1. wurtzite boron monophosphide: PET-OMAD-S (machine-learned potential) volume of the unit cell (Z = 2) 46.22 Å³, volume per atom 11.56 Å³
2. ErCl3 [C2/m]: DFT-r2SCAN volume of the unit cell (Z = 4) 497.1 Å³
3. BaIr₂BAs [I4mm]: DFT-r2SCAN volume of the unit cell 194.5 Å³, number of atoms in the cell 10
4. platinum (Pt): DFT-PBE volume of the unit cell (4 atoms) 62.59 Å³, volume per atom 15.65 Å³
5. ilmenite-type manganese metastannate: DFT-PBE volume of the unit cell (hexagonal axes, 30 atoms) 372.7 Å³, volume per atom 12.42 Å³
6. Ge15Si [Pm]: DFT-PBEsol volume of the unit cell 363.8 Å³, number of formula units Z 1
7. BaPbCa₂SbBiS [I4mm]: rSCAN volume of the unit cell (14 atoms) 482.2 Å³
8. Sr₂LaRu₃O₉ [P-3m1]: MACE-MPA-0 (machine-learned potential) volume of the unit cell (Z = 1) 190.3 Å³, volume per atom 12.68 Å³
9. La₂YAlO₆ [P3m1]: AM05 volume of the unit cell (Z = 1) 136.1 Å³, volume per atom 13.61 Å³
10. Ho₉Co₂P₄ [P4/mbm]: DFT-PBE volume of the unit cell (Z = 2) 648.6 Å³, volume per atom 21.62 Å³
11. ordered Ga₀.₅Al₀.₅As [Cm]: SevenNet-l3i5+D3(BJ) (machine-learned potential) volume of the unit cell 183.2 Å³, number of atoms in the cell 8
12. columbite-type nickel(II) niobate: r2SCAN+U volume of the unit cell 403.2 Å³, number of atoms in the cell 36, volume per atom 11.20 Å³
13. La(OH)₂F [P2₁/m]: DFT-r2SCAN volume of the unit cell 137.6 Å³, number of atoms in the cell 12, volume per atom 11.47 Å³
14. NiZn₁₅Sn₁₆Sb₁₆As₁₆ [P1]: r2SCAN+rVV10 volume of the unit cell (Z = 1) 1774 Å³
15. V₂Se₅ [Pmmn]: vdW-DF-C09 volume of the unit cell 379.0 Å³, number of formula units Z 2
16. NdIrInAl₂Ga₂ [P-4m2]: DFT-PBEsol volume of the unit cell 133.3 Å³, number of formula units Z 1
17. triberyllium diphosphide (Be₃P₂) [P4₂/nmc]: DFT-r2SCAN volume of the unit cell (Z = 8) 528.4 Å³, volume per atom 13.21 Å³
18. NaSr₂BiTe [P4/nmm]: r2SCAN+rVV10 volume of the unit cell 349.3 Å³, number of atoms in the cell 10
19. Sr2Cu2Zn [Immm]: DFT-r2SCAN volume of the unit cell (10 atoms) 247.6 Å³, volume per atom 24.76 Å³
20. SrLu2HfO6 [R-3]: DFT-PBEsol volume of the unit cell (hexagonal axes, Z = 3) 441.5 Å³
21. LaFe₂PN [Cmcm]: DFT-HSE06 volume of the unit cell 262.7 Å³, number of atoms in the cell 20
22. manganese(III) arsenate (MnAsO₄) [P2₁/c]: DFT-r2SCAN volume of the unit cell (Z = 4) 287.8 Å³
23. CsAu₃S₂ [P-3m1]: DFT-PBE volume of the unit cell (Z = 1) 199.4 Å³
24. Tb₅Dy₃N₈ [R-3m]: DFT-r2SCAN volume of the unit cell (hexagonal axes) 710.9 Å³, number of formula units Z 3, volume per atom 14.81 Å³
25. CaThF₆ [P-6m2]: DFT-r2SCAN volume of the unit cell 103.4 Å³, number of atoms in the cell 8
26. NiIn₅ [P4/mmm]: DFT-PBEsol volume of the unit cell 131.7 Å³, number of formula units Z 1
27. cubic barium zirconium oxide: DFT (LDA) volume of the unit cell (5 atoms) 70.97 Å³
28. Li3InCo2O6 [C2/m]: PET-OMat-S (machine-learned potential) volume of the unit cell (Z = 2) 221.6 Å³, volume per atom 9.233 Å³
29. Ta₂ReOs [Fm-3m]: DFT-r2SCAN volume of the unit cell (16 atoms) 256.5 Å³, volume per atom 16.03 Å³
30. Hg₂CrO₄ [I4/mmm]: DFT-PBE volume of the unit cell (14 atoms) 182.7 Å³
31. LaPtSi₃ [Fmm2]: HISS volume of the unit cell 361.1 Å³, number of formula units Z 4
32. Ti6TaVC4 [Cm]: DFT-PBE volume of the unit cell (Z = 2) 314.7 Å³